Calculated properties

| formula | space group | method | result |
|---|---|---|---|
| orthorhombic AlInN₄Sc₂ | Imma, orthorhombic | PBE | conventional cell volume 359.7 Å³; number of formula units Z 4 |
| CoPtO3 | Cmmm | PBEsol | unit-cell volume (20 atoms) 207.7 Å³ |
| rutile hafnium oxide | - | rSCAN | conventional cell volume (6 atoms) 74.07 Å³; volume per atom 12.34 Å³ |
| tetragonal Ba₃PdSr₆ | I4/m, tetragonal | r2SCAN | volume of the conventional unit cell 2146 Å³; number of atoms in the cell 40 |
| Mn2CoPt2Cu3 | Amm2 | PET-OMat-S (machine-learned potential) | volume of the conventional unit cell (Z = 2) 211.4 Å³ |
| tetragonal Cr₂TiV₅ | I4/mmm, tetragonal | PBEsol | conventional cell volume (Z = 2) 204.5 Å³ |
| monoclinic Si₄TiVZr₂ | Pm, monoclinic | MACE-MPA-0 (machine-learned potential) | unit-cell volume 127.4 Å³; number of atoms in the cell 8 |
| orthorhombic CoK₂MnSe₄ | C222, orthorhombic | r2SCAN | volume of the conventional unit cell (16 atoms) 413.8 Å³ |
| monoclinic Ge₂SSe₃Sn₂ | Pm, monoclinic | rVV10 | unit cell volume 209.9 Å³; number of atoms in the cell 8 |
| orthorhombic Ni₆ScZn₆ | Immm, orthorhombic | r2SCAN | cell volume V 332.5 Å³; number of formula units Z 2; volume per atom 12.79 Å³ |
| tetragonal Cd₂STe₂Zn | I4̄m2, tetragonal | r2SCAN | unit cell volume 354.5 Å³; number of formula units Z 2 |
| monoclinic CsHSn | P2₁/m, monoclinic | BEEF-vdW | cell volume V (Z = 2) 220.9 Å³; volume per atom 36.81 Å³ |
| In2Al3N5 | R3m | PBEsol | cell volume (hexagonal axes) 371.7 Å³; number of atoms in the cell 30 |
| tetragonal tungsten bronze Ba₃O₁₅Ta₅ | - | r2SCAN | volume of the conventional unit cell (46 atoms) 635.7 Å³; volume per atom 13.82 Å³ |
| monoclinic Mo₃O₁₆P₄ | P2₁/c, monoclinic | r2SCAN+U | conventional cell volume 605.8 Å³; number of atoms in the cell 46; volume per atom 13.17 Å³ |
| Sn5GeC4 | Imm2 | HISS | volume of the unit cell 350.9 Å³; number of atoms in the cell 20 |
| cubic O₆Pr₃Tl | Ia3̄, cubic | r2SCAN | unit cell volume 1378 Å³; number of formula units Z 8 |
| K2BaO2 | P-3m1 | r2SCAN+rVV10 | cell volume V 103.7 Å³; number of formula units Z 1; volume per atom 20.74 Å³ |
| YCu3Ge | P4mm | AM05 | volume of the unit cell (5 atoms) 79.73 Å³; volume per atom 15.95 Å³ |
| HfF4 | Cmcm | r2SCAN | cell volume 223.4 Å³; number of formula units Z 4 |
| hexagonal beryllium aluminum silicate (Be₃Al₂Si₆O₁₈) | P6/mcc, hexagonal | r2SCAN | unit-cell volume (Z = 2) 677.4 Å³ |
| half-Heusler LiMgBi | F-43m | r2SCAN | volume of the conventional unit cell 311.3 Å³; number of atoms in the cell 12 |
| cubic Ge₃Y | Pm3̄m, cubic | HSE06 | unit-cell volume 79.50 Å³; number of formula units Z 1 |
| triclinic C₉H₁₅N₃O | P1̄, triclinic | r2SCAN+rVV10 | volume of the conventional unit cell (56 atoms) 446.9 Å³ |
| PbMgF6 | R-3 | PBE | unit cell volume (hexagonal axes) 368.9 Å³; number of atoms in the cell 24 |
| triclinic Ag₂S₂Se₂SiZn | P1, triclinic | r2SCAN | unit cell volume (8 atoms) 178.2 Å³ |
| PdTeSe | P21/c | r2SCAN+rVV10 | cell volume 271.9 Å³; number of formula units Z 4 |
| EuBrF | Pnma | r2SCAN | volume of the conventional unit cell (12 atoms) 272.6 Å³; volume per atom 22.72 Å³ |
| cubic CrLa₂NiO₆ | Fm3̄m, cubic | MACE-MPA-0 (machine-learned potential) | cell volume 475.2 Å³; number of atoms in the cell 40 |
| cubic Cr₂O₄Sr | Fd3̄m, cubic | r2SCAN | unit-cell volume 698.3 Å³; number of formula units Z 8; volume per atom 12.47 Å³ |
| trigonal N₃Nb₂Ta | P3̄m1, trigonal | MACE-MPA-0 (machine-learned potential) | volume of the conventional unit cell 66.31 Å³; number of formula units Z 1 |
| trigonal magnesium orthostannate (Mg₂SnO₄) | P3̄m1, trigonal | PBEsol | unit cell volume 168.8 Å³; number of atoms in the cell 14 |